Sn2Sr5Te2 (space group Cmce); r2SCAN+rVV10; volume of the conventional unit cell (Z = 4) 1272 Å³
In5As2Sb3 (space group R-3m); HSE12; unit cell volume (hexagonal axes, 30 atoms) 772.7 Å³; volume per atom 25.76 Å³
CsBeI3 (space group Immm); r2SCAN+rVV10; volume of the conventional unit cell 795.0 Å³; number of formula units Z 4; volume per atom 39.75 Å³
ZnMgPd4Ca4 (space group C2/m); GGA-PBEsol; unit cell volume 427.1 Å³; number of formula units Z 2; volume per atom 21.35 Å³
AgCuAu (space group P3m1); HSEsol; unit cell volume 45.90 Å³; number of formula units Z 1
CuRhCa3 (space group P2_1/m); r²SCAN; cell volume V 246.9 Å³; number of formula units Z 2; volume per atom 24.69 Å³
Zn2RhMn (space group P4/mmm); MACE-MPA-0 (machine-learned potential); cell volume 56.13 Å³; number of atoms in the cell 4
ordered Cd0.25Mg0.75S (space group R-3m); r²SCAN; cell volume (hexagonal axes) 439.7 Å³; number of atoms in the cell 24
In4Se3 (space group Pnnm); PET-OMat-S+D3(BJ) (machine-learned potential); unit-cell volume 769.6 Å³; number of formula units Z 4; volume per atom 27.49 Å³
ZnLi6Cl8 (space group Fm-3m); r²SCAN; conventional cell volume 1072 Å³; number of atoms in the cell 60; volume per atom 17.87 Å³
Nb2TiO3 (space group P4/mmm); r²SCAN; volume of the unit cell (Z = 1) 72.30 Å³
Ta2LiKO6 (space group R32); GGA-PBE; cell volume V (hexagonal axes) 369.9 Å³; number of atoms in the cell 30
AlIn3Sb4 (space group P-43m); GGA-PBE; volume of the unit cell 281.7 Å³; number of atoms in the cell 8; volume per atom 35.21 Å³
Pd5PtMn2 (space group P4/mmm); GGA-PBEsol; unit cell volume 114.4 Å³; number of atoms in the cell 8
Mg2NiIrGe2 (space group Ibam); r²SCAN; cell volume 392.9 Å³; number of atoms in the cell 24
PtNiO3 (space group P-1); r2SCAN+U; unit cell volume 511.5 Å³; number of atoms in the cell 50